K4BiPu3O12 (I4/mmm) | r²SCAN | calculated electronic band gap 0.46 eV
Ce3Ir2B2N3 (I4/mmm) | r²SCAN | real part of the dielectric function at 633 nm 8.4 | dielectric loss factor ε″ at 633 nm wavelength 10